Q: What does Boltzmann equation in r2SCAN give for ScGaO3 (P63cm)?
A: The share of the lattice thermal conductivity that is tunnelling between modes in r2SCAN at 300 K is 6.24 %, the ratio of the best direction's lattice thermal conductivity to the worst's at 300 K by the Boltzmann equation in r2SCAN is 1.04, the lattice thermal conductivity in its worst direction at 300 K by the Boltzmann equation in r2SCAN is 12.78 W/(m K), the mean width of the phonons, as a share of their frequency, in r2SCAN at 300 K is 1.7 % and the mean lattice thermal conductivity at 300 K by the Boltzmann equation in r2SCAN is 12.94 W/(m K).

Q: What does BEEF-vdW give for FeNiP (P-62m) (using the FeNiAs cell parameters)?
A: The density of states within about 0.2 eV of the Fermi level is 0.993 states/eV per atom, the spin polarisation near the Fermi level is -39.27 % and the largest spin moment on one atom is 2.441 μB.

Task: estimate the DFT-r2SCAN result for SrPbAl4O2(BO3)4 (P-1).
Answer: mean surface energy of the equilibrium shape 0.45 J/m², share of the equilibrium shape on its main form of face 42 %, flatness of the equilibrium shape 1.4, elongation of the equilibrium shape 2.86, sphericity of the equilibrium shape 0.73 and formation energy of a 5 nm particle -2.773 eV per atom

Task: estimate the DFT-r2SCAN result for Fe6In5Pb (Immm).
Answer: density of states within about 0.4 eV of the Fermi level 0.498 states/eV per atom, spin polarisation near the Fermi level -34.42 %, highest zone-centre vibration of the computed cell 273.2 cm⁻¹, largest spin moment on one atom 2.665 μB and energy of mixing from FeIn and FePb in the P6/mmm structure -16.88 meV/atom

Q: What does r2SCAN, corrected for spin-orbit coupling give for AgInTe2 (I-42d)?
A: The calculated least direct gap is 0.36 eV.
In the lab, it shows a smallest direct gap of 1.12 eV (300 K, absorption).

Task: estimate the r2SCAN+rVV10 result for Sc2Te (P6_3/mmc).
Answer: formation energy -0.7 eV/atom

Task: estimate the r2SCAN+SOC result for Ag3SbS3 (P21/c).
Answer: valence spin splitting 0.00 meV, valence spin splitting coefficient α 0.00 eV Å, conduction spin splitting 0.00 meV and conduction spin splitting coefficient α 0.00 eV Å

Task: estimate the r2SCAN shifted to the HSE06 gap result for Sr2TaN3 (C2/c).
Answer: refractive index at 589 nm (at 18° from a) 2.39, refractive index at 589 nm (at 15° from c) 2.42 and refractive index at 589 nm (along b) 2.42

Task: estimate the DFT-r2SCAN result for Sc4As3Se (Cmmm).
Answer: phonon-limited resistivity at 300 K along the best direction in r2SCAN, with any correction for spin-orbit coupling 16.33 μΩ cm

Q: What does r2SCAN with HSE06 band edges give for As incorporated on the Y sublattice in cubic Y2O3 (under growth conditions most conducive to the defect, on the 8a site at (0, 0, 0))?
A: The formation energy with Fermi level at valence band top (charge +2) is -3.27 eV, the formation energy with Fermi level at valence band top (charge +1) is -0.24 eV, the formation energy with Fermi level at valence band top (charge 0) is 1.70 eV, the formation energy with Fermi level at valence band top (charge -1) is 6.52 eV and the formation energy with Fermi level at valence band top (charge -2) is 10.46 eV.

Task: estimate the r2SCAN+rVV10 result for Fm-3m LaSe(100) on I41md NbAs(001), fit 3.
Answer: shortest distance across 2.51 Å

Task: estimate the r2SCAN+rVV10 result for RbAu2PS4 (I222).
Answer: volume 25 Å³/atom